Calculated properties

| Crystal | Space group | Theory | Result |
|---|---|---|---|
| orthorhombic Na<sub>3</sub>Y(CO<sub>3</sub>)<sub>3</sub> | Ama2, No. 40 | DFT (r2SCAN) | electron Frohlich coupling 3.81; electron polaron binding 224 meV; electron polaron mass 1.9 m_e; hole Frohlich coupling 7.72; mean longitudinal polar phonon 56 meV |
| monoclinic BaYAgS<sub>3</sub> | P2<sub>1</sub>/m, No. 11 | r2SCAN+rVV10 and r2SCAN | electron Frohlich coupling 1.54; electron polaron binding 52 meV; electron polaron mass 0.67 m_e; hole Frohlich coupling 2.44; hole polaron binding 83 meV; hole polaron mass 2.0 m_e |
| monoclinic Zn(BF<sub>4</sub>)<sub>2</sub> | C2/c, No. 15 | r2SCAN+rVV10 and r2SCAN | electron Frohlich coupling 4.55; electron polaron binding 236 meV; electron polaron mass 2.6 m_e; mean longitudinal polar phonon 49 meV |
| Dy2O3 | Ia-3 | DFT (r2SCAN) | electron Frohlich coupling 1.83; electron polaron binding 131 meV; electron polaron mass 0.70 m_e; mean longitudinal polar phonon 70 meV |
| TlYTe2 | R-3m | r2SCAN+rVV10 and r2SCAN | electron Frohlich coupling 1.83; electron polaron binding 31 meV; hole Frohlich coupling 0.824; hole polaron binding 14 meV; hole polaron mass 0.24 m_e; mean longitudinal polar phonon 17 meV |
| Sr9Cu2Zn4O14 | C2/m | DFT (r2SCAN) | electron Frohlich coupling 2.30; electron polaron binding 119 meV; electron polaron mass 0.91 m_e; hole Frohlich coupling 11.0; mean longitudinal polar phonon 50 meV |
| orthorhombic K<sub>3</sub>B<sub>3</sub>O<sub>4</sub>(OH)<sub>4</sub>·2H<sub>2</sub>O | Cmc2<sub>1</sub>, No. 36 | DFT (r2SCAN) | electron Frohlich coupling 3.97; electron polaron binding 209 meV; electron polaron mass 1.5 m_e; hole Frohlich coupling 19.5; mean longitudinal polar phonon 50 meV |
| orthorhombic BaReH<sub>9</sub> | Cmcm, No. 63 | DFT (r2SCAN) | electron Frohlich coupling 5.29; electron polaron binding 140 meV; hole Frohlich coupling 4.72; hole polaron binding 124 meV; mean longitudinal polar phonon 24 meV |
| rhombohedral Na<sub>3</sub>VO<sub>3</sub>S | R3c, No. 161 | DFT (r2SCAN) | electron Frohlich coupling 6.98; hole Frohlich coupling 7.50; mean longitudinal polar phonon 43 meV |
| CuAu-ordered Ga<sub>0.5</sub>Al<sub>0.5</sub>N | P-4m2, No. 115 | DFT (r2SCAN) | electron Frohlich coupling 0.580; electron polaron binding 58 meV; electron polaron mass 0.30 m_e; hole Frohlich coupling 1.21; hole polaron binding 122 meV |
| tetragonal AgAlSiS<sub>4</sub> | I-4, No. 82 | DFT (r2SCAN) | electron Frohlich coupling 0.802; electron polaron binding 34 meV; electron polaron mass 0.43 m_e; hole Frohlich coupling 1.82; hole polaron binding 77 meV; mean longitudinal polar phonon 41 meV |
| rhombohedral Al<sub>2</sub>S<sub>3</sub> | R-3c, No. 167 | DFT (r2SCAN) | electron Frohlich coupling 0.932; electron polaron binding 53 meV; electron polaron mass 0.57 m_e; hole Frohlich coupling 1.25; hole polaron binding 71 meV; hole polaron mass 1.0 m_e |